Computed values

HSE12 gives Ru2AlGa [P4/mmm] a lowest ω_opt(Γ) (< 0 if imaginary) of 102.5 cm^-1.